Calculated properties

With VASP (PBEsol), we obtain for beryllium-doped GaSb with a dopant concentration of 10^20.1 cm⁻³, annealed at 400 °C after growth at 700 °C, an anion share of 0.9 and a hydrogen partial pressure of 10^−1 bar (remark: in holes, at the solubility limit) a log10 of the doping limit per cubic centimeter of 20.53.
Calculations on BaIn2O4 (space group #11) with PBEsol, quasi-harmonic to first order yield a direction-averaged linear CTE at room temperature from PBEsol of 9.3 ppm/°C, an average linear thermal expansion coefficient from 300 to 1000 K calculated with PBEsol of 10.4 ppm/°C and a Grüneisen γ (PBEsol, 300 K) of 1.28.
Calculations on LuOCl (space group P4/nmm) with r²SCAN (remark: without LO-TO splitting) yield a highest phonon wavenumber at q = 0 (without LO–TO splitting) of 590 cm-1.
Calculations on Y2NCl3 (space group #15) with HSE06 yield a calculated energy band gap of 4.95 eV.
Calculations on thulium disulfide (space group #14) with r²SCAN yield a density of 6.66 g cm⁻³ and a ΔE vs. competing phases of 49 meV/atom.
With r2SCAN+rVV10, we obtain for TlICl2 (space group #166) a density of 5.51 g cm⁻³, a ΔE vs. competing phases of 53 meV/atom and a cohesive energy of the solid of 2.34 eV atom⁻¹.
Calculations on LiMg2OsH5 (space group #107) with r²SCAN yield a ΔE_f of -0.32 eV atom⁻¹.
Calculations on Na5PrW4O16 (space group P2/m) with r²SCAN yield a density of 5.55 g cm⁻³ and a ΔE vs. competing phases of 56 meV/atom.